At the GGA-PBEsol level, La3Mg7Ir4 (C2/m) shows a heat of formation of -0.4 eV atom⁻¹.